formula	symmetry	functional	remark	result
Hf15Sr16PoO48	P-1, No. 2	r2SCAN0	-	unit cell volume (Z = 1) 1090 Å³
ZnSe (zinc monoselenide)	Fm-3m, No. 225	MACE-MPA-0 (machine-learned potential)	-	unit-cell volume 153.9 Å³; number of formula units Z 4
Al8GaInN10	P4/m, No. 83	DFT-HSE06	-	cell volume (20 atoms) 176.0 Å³
Cu2HgSiTe4	P-42m	r2SCAN+rVV10	-	volume of the unit cell (Z = 1) 221.2 Å³
B3O3N	Pmc21	DFT-r2SCAN	-	volume of the unit cell (14 atoms) 93.38 Å³
Ti	Im-3m	DFT (LDA)	-	cell volume V 31.75 Å³; number of atoms in the cell 2
AlCuTi2	Pmmm, No. 47	DFT-PBEsol	-	conventional cell volume 58.84 Å³; number of atoms in the cell 4
Ni2FeY2	Cmce, No. 64	DFT-r2SCAN	-	cell volume V 363.8 Å³; number of formula units Z 4; volume per atom 18.19 Å³
ZnO2Cl2	P-1, No. 2	r2SCAN+rVV10	-	cell volume 97.00 Å³; number of atoms in the cell 5
NiRu3WSi5	P4mm, No. 99	MACE-MPA-0 (machine-learned potential)	-	cell volume 126.1 Å³; number of atoms in the cell 10
MgZn2Hg2S3Se2	C2	DFT-HSE06	-	cell volume V (40 atoms) 962.2 Å³; volume per atom 24.06 Å³
KSb	P2_1/c, No. 14	r2SCAN+rVV10	-	volume of the conventional unit cell 599.7 Å³; number of formula units Z 8
Ru2SrCaO6	Imm2, No. 44	DFT-PBEsol	-	unit cell volume 232.4 Å³; number of atoms in the cell 20; volume per atom 11.62 Å³
Cs2PuB2O7	C2/c	r2SCAN+U	-	unit-cell volume 833.3 Å³; number of formula units Z 4; volume per atom 17.36 Å³
Hf5Ga3	P63/mcm	PET-OMAD-S (machine-learned potential)	-	cell volume V 305.6 Å³; number of formula units Z 2
MoBeCs2O4	F-43m, No. 216	DFT-r2SCAN	-	volume of the conventional unit cell 556.5 Å³; number of formula units Z 4; volume per atom 17.39 Å³
ZrPtCe3O9	Fmmm, No. 69	DFT-r2SCAN	-	volume of the conventional unit cell (Z = 8) 1444 Å³; volume per atom 12.89 Å³
cubic perovskite strontium metagermanate	-	r2SCAN+rVV10	-	cell volume V 54.55 Å³; number of formula units Z 1; volume per atom 10.91 Å³
Zr2N2Po	P21/m	r2SCAN+rVV10	-	unit-cell volume 189.0 Å³; number of formula units Z 2
Ag2LiCl3	Cmcm, No. 63	DFT-PBEsol	doubtful: it relaxed to a cell whose proportions differ from the given one's by over 8%	conventional cell volume 462.1 Å³; number of atoms in the cell 24
CuAg2Ta	P4/mmm, No. 123	PET-OMat-S (machine-learned potential)	-	unit cell volume (4 atoms) 64.95 Å³
TlReO4	Cmcm	DFT-r2SCAN	-	volume of the unit cell 488.4 Å³; number of formula units Z 4
TaCr	Cmmm, No. 65	MACE-MPA-0 (machine-learned potential)	-	unit cell volume 60.00 Å³; number of atoms in the cell 4; volume per atom 15.00 Å³
GaInBi2O6	R3, No. 146	DFT-PBEsol	-	unit cell volume (hexagonal axes, 30 atoms) 411.9 Å³